Crystal  Space group  Case  Method  Mode-averaged relative phonon linewidth ⟨Γ/ω⟩ (HSE06 + BTE, 300 K) [%]  Wave-like tunneling fraction of κL at room temperature from the Boltzmann transport equation with HSE06 [%]
CrFeMgO4  Imma  temperature: 300  Boltzmann equation in the hybrid HSE06  1.01  1.44